Simulation summary

HSE06 with spin–orbit coupling predicts that CB electrons in Li3AlMo2O14As2 (No. 2) has a Seebeck coefficient at 900 K and a carrier concentration of 1e+18 cm⁻³ of -794 uV/K, a Seebeck coefficient at 900 K and a carrier concentration of 1e+19 cm⁻³ of -595 uV/K, a Seebeck coefficient at 900 K and a carrier concentration of 1e+20 cm⁻³ of -397 uV/K and a Seebeck coefficient at 900 K and a carrier concentration of 1e+21 cm⁻³ of -198 uV/K.

GGA-PBEsol gives a (11-20)-oriented GaMo2B surface (No. 194) (4.6 Å thick layer) (remark: doubtful: the cell isn't fully relaxed) a work function φ of 4.1 eV.

r²SCAN predicts that Al2MgSc (No. 123) has a density of 2.75 g/cm^3, an E_compound − E_competing phases of 38 meV per atom, a crystal binding energy relative to isolated atoms of 3.59 eV/atom and a total DOS at the Fermi energy of 0.30 per eV per atom.

r²SCAN gives L10 IrMn (No. 123) an a-axis CTE at room temperature of 9.4 ppm/K, a thermal expansion coefficient along the b axis at room temperature of 9.4 ppm/K and a linear thermal expansion coefficient along the c axis at room temperature of 8.4 ppm/K.

WC gives PtLa2O2 (No. 139) a harmonic average of the effective mass of holes over crystal directions of 0.356 m_e.

r²SCAN gives PtNi2Zr (No. 63) a B_0 of 204 GPa.

r2SCAN+rVV10 with HSE06 band edges gives Hf(0001) on top of CaF2(111) (remark: this method failed a lab check: a barrier's change between two metals on one substrate) an E_c − E_F at the interface of 2.01 eV and an E_F − E_v at the interface of 7.48 eV.

r2SCAN with HSE06 band edges predicts that thallium substituting for lead (Tl(Pb)) in Al3SmPb2O8 (No. 224) (at the allowed chemical potentials that minimize its formation energy) (remark: further charges may be stable; The perfect crystal gains by a distortion that a defect or a carrier set off in another calculation, so it is probably unstable at 0 K, and these numbers are for the undistorted form) has a formation energy (charge +1, Fermi level at VBM) of -0.32 eV, a formation energy (charge 0, Fermi level at VBM) of 1.02 eV and a formation energy (charge -1, Fermi level at VBM) of 2.23 eV.